Simulation summary

* NaBiSe2 in R-3m: PBE net moment 0.00 μB/formula unit
* Mo₂Si₂O₇ in #162: r2SCAN+U net moment 0.00 μB/formula unit
* MgNbN2 in I41/amd: r2SCAN net magnetic moment 0.00 μB per formula unit
* YbBeSi in P63/mmc: BEEF-vdW magnetic moment 0.00 μB per formula unit
* barium magnesium antimonide (BaMg₅Sb₄) in #119: r2SCAN+rVV10 total magnetic moment per formula unit 0.00 μB
* FeCoPt2 in Imm2: r2SCAN+rVV10 total magnetic moment 5.83 μB per formula unit
* potassium barium arsenide (K₂BaAs₂) in #136: r2SCAN+rVV10 magnetic moment 0.00 μB/formula unit
* barium ruthenium oxide (BaRuO₄) in #88: TASK (remark: not the ground state) net moment per formula unit 2.00 μB
* Ce2HTe2F in P-6m2: r2SCAN net magnetic moment 2.00 μB per formula unit
* GaAlN2 in P3m1: r2SCAN+D4 M_tot per f.u. 0.00 μB
* cubic Rb₂KInF₆: r2SCAN total magnetic moment per formula unit 0.00 μB
* zirconium molybdenum carbide (Zr₂Mo₂C₃) in #12: r2SCAN net moment 0.00 μB/formula unit
* Bi₂HfO₄S in #123: r2SCAN+rVV10 magnetic moment 0.00 μB per formula unit
* lanthanum yttrium ruthenium silicide (LaYRu₃Si₃) in #129: r2SCAN net magnetic moment 0.00 μB/formula unit
* C38-type MnAlGe: r2SCAN+rVV10 net moment 2.36 μB/formula unit
* TiZn12 in I4/mmm: r2SCAN M_tot per f.u. 0.00 μB
* intermetallic V₂WMn in #123: r2SCAN total magnetic moment 0.00 μB/formula unit
* zirconium nickel arsenide (Zr₂NiAs₂) in #194: r2SCAN+rVV10 net magnetic moment 0.00 μB per formula unit
* BaMn2As2 in I4/mmm: revTPSS (remark: in its own antiferromagnetic order) net moment 0.00 μB/formula unit
* zinc scandium gallium oxide (Zn₃ScGaO₆) in #160: r2SCAN total spin moment per formula unit 0.00 μB
* intermetallic SrAuCd in #62: r2SCAN net moment per formula unit 0.00 μB
* strontium magnesium nitride (SrMg₂N₂) in #164: r2SCAN magnetic moment 0.00 μB/formula unit
* ScMgNi5 in P-3m1: r2SCAN (remark: the magnetic order is undecided) total spin moment 1.25 μB per formula unit
* indium gallium nitride (InGaN₂) in #122: r2SCAN magnetic moment 0.00 μB/formula unit
* lithium aluminum titanium oxide (LiAlTi₂O₆) in #146: r2SCAN total spin moment 0.00 μB per formula unit
* Mg₂Hg₄MnZnTe₈ in #121: BEEF-vdW (remark: another spin order may be lower) total magnetic moment 5.00 μB per formula unit
* MoNi4P in Cmcm: r2SCAN (remark: the magnetic order is undecided) total spin moment 1.43 μB/formula unit
* barium neptunium oxide (Ba₃Np₂O₇) in #139: r2SCAN (remark: the magnetic order is undecided) total magnetic moment 0.00 μB per formula unit
* TaNiB in Pmmn: r2SCAN net magnetic moment 0.00 μB per formula unit
* Hf2ZrCrN4 in Pmmm: r2SCAN+SOC (remark: another spin order may be lower) total magnetic moment per formula unit 2.90 μB
* magnesium chromium vanadium oxide (Mg₃₂CrV₇O₄₀) in #10: r2SCANh (remark: the magnetic order is undecided) net moment per formula unit 1.00 μB
* Cu₃(SeO₃)₂Cl₂ in #12: r2SCAN+rVV10 magnetic moment 0.00 μB per formula unit